In3SbS6 (P21/m) | r2SCAN+rVV10 and r2SCAN | Tr(ε$_∞$)/3: 8.41